| compound | space group | theory | result |
|---|---|---|---|
| C₁₂H₁₇Cl₂N₂O₃Re | P1 | r2SCAN+rVV10 | energy above hull (E_hull) 182 meV atom⁻¹; energy of cohesion 4.69 eV atom⁻¹; theoretical density 2.15 g/cm3; DFT+SOC formation energy -0.335 eV atom⁻¹ |
| CaV2O2F8 | C2/m | r2SCAN+rVV10 | energy above hull (E_hull) 0.0 meV atom⁻¹; energy of cohesion 5.16 eV atom⁻¹; theoretical density 3.09 g/cm3 |
| thallium molybdenum oxide (Tl₂MoO₄) | C2 | r2SCAN | energy above hull (E_hull) 0.0 meV atom⁻¹; energy of cohesion 4.70 eV atom⁻¹; theoretical density 6.91 g/cm3; DFT+SOC formation energy -1.624 eV atom⁻¹ |
| Rb2PdP2 | Cmcm | r2SCAN+rVV10 | energy above hull (E_hull) 0.0 meV atom⁻¹; energy of cohesion 3.26 eV atom⁻¹; theoretical density 4.01 g/cm3 |
| lead yttrium plutonium oxide (PbYPuO₆) | P-31c | r2SCAN+U | energy above hull (E_hull) 199 meV atom⁻¹; theoretical density 7.31 g/cm3 |
| BaRuTeO6 | P312 | r2SCAN | energy above hull (E_hull) 0.0 meV atom⁻¹; energy of cohesion 4.78 eV atom⁻¹; theoretical density 5.53 g/cm3; DFT+SOC formation energy -1.702 eV atom⁻¹ |
| sodium copper nickel fluoride (NaCuNi₂F₈) | Cmmm | r2SCAN+U | energy above hull (E_hull) 20 meV atom⁻¹; theoretical density 4.34 g/cm3 |
| CaPaWO6 | P-31c | r2SCAN | energy above hull (E_hull) 183 meV atom⁻¹; energy of cohesion 6.79 eV atom⁻¹; theoretical density 7.15 g/cm3; DFT+SOC formation energy -3.073 eV atom⁻¹ |
| C₁₄H₇NaO₈ | P-1 | r2SCAN+rVV10 | energy above hull (E_hull) 170 meV atom⁻¹; energy of cohesion 5.56 eV atom⁻¹; theoretical density 1.90 g/cm3 |
| platinum titanium selenide (PtTiSe₄) | P2/m | r2SCAN+rVV10 | energy above hull (E_hull) 77 meV atom⁻¹; energy of cohesion 4.44 eV atom⁻¹; theoretical density 6.99 g/cm3; DFT+SOC formation energy -0.792 eV atom⁻¹ |
| sodium lithium scandium bromide (NaLi₂ScBr₆) | C2 | r2SCAN+rVV10 | energy above hull (E_hull) 4 meV atom⁻¹; energy of cohesion 3.58 eV atom⁻¹; theoretical density 3.56 g/cm3 |
| LiCrVP₄O₁₄ | P1 | r2SCAN+U | energy above hull (E_hull) 7 meV atom⁻¹; theoretical density 3.02 g/cm3 |